First-principles data

Co7H (cobalt hydride) [R-3m] | DFT-r2SCAN | theoretical density: 8.89 g/cm³ | cohesive energy E_c: 4.39 eV per atom | D(E_F): 0.76 per eV per atom
2H-WS2 [P63/mmc], holes | HSE06 + SOC | max. power factor/τ (Seebeck magnitude ≥ 100 μV/K, T = 300 K): 3.1 ×10¹⁰ W/(m K² s) | max. power factor/τ (Seebeck magnitude ≥ 100 μV/K, T = 600 K): 10 ×10¹⁰ W/(m K² s) | max. power factor/τ (Seebeck magnitude ≥ 100 μV/K, T = 900 K): 25 ×10¹⁰ W/(m K² s)
MgHg2CdTe4 (magnesium mercury cadmium telluride) [I-42m] | r2SCAN+rVV10 | Te 5p electron count per atom (filled states): 5.0 | occupied Te 5p band centre relative to the VBM: -2.05 eV
intermetallic MgNbRu2 [P4/mmm] | DFT-r2SCAN | (ρλ)_max (worst transport axis): 11.7 ×10⁻¹⁶ Ω m²
AcB12H12 [P31c] | DFT-r2SCAN | total spin magnetic moment with spin-orbit coupling: 0.96 μB per formula unit
K2Sc3Te6 (potassium scandium telluride) [C2/m] | DFT-r2SCAN | volume: 34.5 Å³/atom
NaSmP4O12 [P21/c] | DFT-r2SCAN | elastic constant C11: 125 GPa | elastic constant C12: 27.0 GPa | elastic constant C13: 33.2 GPa | elastic constant C22: 107 GPa | elastic constant C23: 10.5 GPa | elastic constant C33: 108 GPa
Ti3Ni4P4 [Pm] | r2SCAN+DMFT at 600 K with a fixed double counting | relative DMFT spectral weight of the magnetic ions at the poorer gap edge (taken as 0 for no gap or a gap set by a wide band): 0.00 %
ZnMnCr2O6 (zinc manganese chromium oxide) [R3] | r2SCAN+U | average on-site IFC (Zn): 154 N/m | average on-site IFC (Mn): 450 N/m | average on-site IFC (Cr): 359 N/m | average on-site IFC (O): 234 N/m
intermetallic Ba2Pd2Ga3 [C2/m] | DFT-r2SCAN | absorption cross section per unit volume of a small sphere in water from 400 to 700 nm: 21 μm²/μm³ | absorption cross section per unit volume of a small sphere in water from 700 to 1350 nm: 7.2 μm²/μm³
1L MoSSe (S side down) in contact with NbSe2 | r2SCAN+rVV10 | unrelaxed W_sep: 0.305 J/m^2 | height of the monolayer above the substrate surface: 3.31 Å | work function Φ of the contact: 5.76 eV | vacuum level (VL) shift due to the added sheet: -0.927 eV
Zr2CoRu [Fm-3m] | DFT-r2SCAN | zirconium site moment: -0.13 μ_B | cobalt site moment: 1.52 μ_B | ruthenium site moment: 0.21 μ_B
Cs2RbUBr8 [P2/m] | r2SCAN+rVV10 shifted to the HSE06 gap | refractive index n (λ → ∞): 1.89 | high-frequency dielectric constant: 3.59 | index of refraction n for 589 nm light: 1.62 | zero-frequency electronic birefringence Δn(0): 0.176 | birefringence (λ = 589 nm): 0.567 | optical absorption edge at 1 μm⁻¹ (direct transitions only): 1.35 eV
intermetallic SnBi [Imm2] | r2SCAN+rVV10 | average Bader volume of Sn: 28.6 Å3 | average Bader volume of Bi: 32.1 Å3
AlBNP [Pmc21], under biaxial strain of +3% in the (001) plane, other dimensions fixed | LMBJ | calculated band gap: 1.28 eV
Fddd TiSi2(111) on P-4m2 AlGaAs2(100) [zincblende (110)] | r2SCAN+rVV10 | shortest interfacial contact distance: 2.39 Å | interface dipole potential step ΔV: 0.34 eV
LaPt3Si [P4mm] | DFT-r2SCAN | shear modulus of elasticity: 57.3 GPa | modulus of elasticity: 153 GPa | negative ratio of transverse to axial strain: 0.34 | theoretical density: 13.3 g/cm³ | bulk modulus of elasticity: 156 GPa | elastic anisotropy (universal index): 0.13
C4H14Br2N2NiO6 [P21/c] | r2SCAN+U+rVV10 | N 2p electron count per atom (filled states): 3.8 | occupied N 2p band centre relative to the VBM: -7.81 eV | H 1s electron count per atom (filled states): 0.5 | occupied H 1s band centre relative to the VBM: -6.63 eV | Ni 3d electron count per atom (filled states): 8.2 | occupied Ni 3d band centre relative to the VBM: -2.09 eV
Mg4Pt5Ga [P4/mmm] | DFT-r2SCAN | Pt 5d PDOS at E_F (states/eV/Pt atom): 0.21 | Ga 4s PDOS at E_F (states/eV/Ga atom): 0.045 | Ga 4p PDOS at E_F (states/eV/Ga atom): 0.28
Na3Np2PuSe6 (sodium neptunium plutonium selenide) [C2/m] | r2SCAN+rVV10 | neptunium site moment: 3.70 μ_B | plutonium site moment: 4.89 μ_B
intermetallic Y5CuAg4 [P4/mmm] | DFT-r2SCAN | K_0: 73 GPa
rutile GeO2 [P42/mnm], S_O center, growth conditions giving the lowest defect formation energy | r2SCAN with HSE06 band edges | ΔE_f(q = 0) with the Fermi energy at the VBM: 3.87 eV
Yb3SiO [Pnma] | DFT-HSE06 | calculated SOC-corrected band gap: 0.00 eV
BaSr3SbBr5 [Imm2] | revM06 | calculated band gap: 3.18 eV
intermetallic Sc3Rh2Zn [P4/mmm] | DFT-r2SCAN | (ρλ)_max (worst transport axis): 15.0 ×10⁻¹⁶ Ω m²
CaEu(CN2)Br2 [Cm] | DFT-r2SCAN | shear modulus of elasticity: 19.0 GPa | modulus of elasticity: 49.8 GPa | negative ratio of transverse to axial strain: 0.31 | theoretical density: 4.37 g/cm³ | bulk modulus of elasticity: 40.2 GPa | elastic anisotropy (universal index): 1.3
Cr3Co2N (chromium cobalt nitride) [P4132] | DFT-r2SCAN | unsigned quadrupole coupling constant (QCC) of Co: 24.5 MHz | Co NQR frequency ν_NQR (highest line): 5.19 MHz | V_zz(N): -0.57 ×10²¹ V/m² | (V_xx − V_yy)/V_zz at the N site: 0.16 | unsigned quadrupole coupling constant (QCC) of N: 0.282 MHz | N NQR frequency ν_NQR (highest line): 0.223 MHz
Y2TaNbSi2 (yttrium tantalum niobium silicide) [P-4m2] | optB88-vdW | formation enthalpy: -0.61 eV per atom
Na3W2O7 (sodium tungsten oxide) [Cmc21], wavelength: 633, thickness: 10 | DFT-PBEsol | reflectance difference between polarizations at 633 nm: 15 points
GaIrO4 (gallium iridium oxide) [P21/c] | DFT-r2SCAN | elastic constant C46: -39.4 GPa
intermetallic FePdCu2 [P4mm] | DFT-HSE06 (remark: without LO-TO splitting) | highest phonon wavenumber at q = 0 (without LO–TO splitting): 237 cm^-1
Ca2Ru3O8 (calcium ruthenium oxide) [C2/m], (110)-oriented surface, 14.9 Å slab | HSE03 | largest single-site spin moment (m_max): 1.330 μ_B